In4Pb3GeTe4 [No. 6] was studied in r²SCAN+D3(BJ), where its conventional cell volume equals 434.5 Å³ and its number of atoms in the cell equals 12.

PuRh2Au [No. 123] was studied in DFT-r2SCAN, where its unit-cell volume (4 atoms) equals 69.24 Å³.

Within DFT-PBEsol, ordered CaTe0.75S0.25 [No. 221] is found to have a volume of the unit cell (8 atoms) of 234.0 Å³ and a volume per atom of 29.25 Å³.

Ga2Al2Te5S [Cm] was studied in HSE06+D3(BJ) (remark: doubtful: this method may have relaxed the cell to another structure than the given one), where its volume of the conventional unit cell equals 518.7 Å³ and its number of formula units Z equals 2.

Within r²SCAN+rVV10, MnNi5 [Cmmm] is found to have a unit cell volume of 130.0 Å³ and a number of formula units Z of 2.

Within rev-vdW-DF2, PdNiGe [P4/nmm] is found to have a unit-cell volume of 83.30 Å³, a number of atoms in the cell of 6 and a volume per atom of 13.88 Å³.

Within DFT-r2SCAN, NbFe2Rh3 [No. 164] is found to have a volume of the unit cell (Z = 4) of 334.8 Å³ and a volume per atom of 13.95 Å³.

ScNiB3 [No. 63] was studied in DFT-r2SCAN, where its volume of the conventional unit cell (Z = 4) equals 183.0 Å³.

ScSb [No. 194] was studied in r²SCAN+rVV10, where its unit-cell volume equals 203.3 Å³ and its number of formula units Z equals 4.

Within r²SCAN+rVV10, CsPbPdCl6 [No. 5] is found to have a unit cell volume of 585.2 Å³, a number of atoms in the cell of 18 and a volume per atom of 32.51 Å³.

L12 ZrPt3 [No. 221] was studied in OFR2, where its volume of the unit cell (4 atoms) equals 64.26 Å³.

BaPdO2 [No. 123] was studied in DFT-r2SCAN, where its unit cell volume (4 atoms) equals 63.56 Å³.

IrCoSi2 [No. 26] was studied in DFT-PBE, where its unit cell volume (8 atoms) equals 103.2 Å³ and its volume per atom equals 12.90 Å³.

Within PET-OMat-S (machine-learned potential), Sn2SiGe3 [No. 156] is found to have a cell volume V (12 atoms) of 327.8 Å³.

NASICON-type RbTi2(PO4)3 was studied in r²SCAN+D4, where its cell volume (hexagonal axes) equals 1414 Å³ and its number of atoms in the cell equals 108.

CaY2F8 [C2/m] was studied in DFT-r2SCAN, where its cell volume equals 277.6 Å³ and its number of formula units Z equals 2.

Mg4SnSSe4 [R3m] was studied in PET-MAD-S 1.6 (machine-learned potential), where its unit cell volume (hexagonal axes) equals 640.6 Å³ and its number of atoms in the cell equals 30.

MgTe [No. 216] was studied in HSEsol, where its unit cell volume equals 265.3 Å³ and its number of formula units Z equals 4.

BaBePH [No. 156] was studied in DFT-r2SCAN, where its conventional cell volume equals 69.68 Å³ and its number of atoms in the cell equals 4.

Within B3LYP, Ba2SmInTe5 [No. 36] is found to have a cell volume of 1439 Å³ and a number of formula units Z of 4.

Within DFT-r2SCAN, TaAu2Cu [P4/mmm] is found to have a conventional cell volume of 63.58 Å³ and a number of atoms in the cell of 4.

Within SevenNet-0 (machine-learned potential), Fe2Se2S [No. 5] (remark: doubtful: it relaxed to a cell whose proportions differ from the given one's by over 8%) is found to have a volume of the conventional unit cell of 315.5 Å³ and a number of formula units Z of 4.

ZrRuTe [No. 62] was studied in DFT-r2SCAN, where its unit-cell volume equals 226.4 Å³, its number of formula units Z equals 4 and its volume per atom equals 18.87 Å³.

Ba2Sr [Cm] was studied in DFT-r2SCAN, where its conventional cell volume (Z = 4) equals 761.6 Å³.

Within DFT-r2SCAN, YB2C4 [No. 152] is found to have a cell volume V (21 atoms) of 230.6 Å³.

Within DFT-HSE06, La4Zn3Ga [R-3m] is found to have a unit-cell volume (hexagonal axes) of 647.5 Å³ and a number of atoms in the cell of 24.

Within r²SCAN+D4, As4S4 [C2/c] is found to have a cell volume V (Z = 4) of 813.1 Å³.

PbNbVO6 [No. 146] was studied in PBE+U, where its conventional cell volume (hexagonal axes, 81 atoms) equals 1118 Å³.

Within DFT-r2SCAN, Mg4In4Sn [No. 139] is found to have a unit cell volume of 418.7 Å³ and a number of atoms in the cell of 18.

Fe2Co [No. 12] was studied in DFT-r2SCAN, where its cell volume V equals 206.8 Å³ and its number of formula units Z equals 6.

HfTiSO [No. 156] was studied in SevenNet-0 (machine-learned potential), where its volume of the conventional unit cell equals 54.99 Å³ and its number of formula units Z equals 1.

Within DFT-PBEsol, La2PtCuGe2 [No. 187] is found to have a cell volume of 131.6 Å³ and a number of atoms in the cell of 6.